Simulation summary

* WSTe [Imm2, orthorhombic]: PET-OMAD-S+D3(BJ) (machine-learned potential) conventional cell volume (24 atoms) 473.2 Å³, volume per atom 19.72 Å³
* ZnMg₃Se₄ [R3̄m, rhombohedral]: r2SCAN meta-GGA conventional cell volume (hexagonal axes, 24 atoms) 480.1 Å³
* Hf₃Si₃As₂Te [C2/m, monoclinic]: r2SCAN meta-GGA conventional cell volume 667.8 Å³, number of formula units Z 4
* ZrFeF₆ [R3̄, rhombohedral]: r2SCAN meta-GGA conventional cell volume (hexagonal axes) 370.6 Å³, number of atoms in the cell 24, volume per atom 15.44 Å³
* InAuO [P4222]: MACE-MPA-0 (machine-learned potential) conventional cell volume 255.2 Å³, number of atoms in the cell 12
* CuNi2O3 [C2]: r²SCAN+U conventional cell volume (24 atoms) 224.6 Å³
* C₁₈H₁₂IN₃O₃ [P1̄, triclinic]: vdW-DF2 conventional cell volume (Z = 2) 813.0 Å³, volume per atom 10.99 Å³
* LaO2 [Amm2]: AM05 conventional cell volume (12 atoms) 182.5 Å³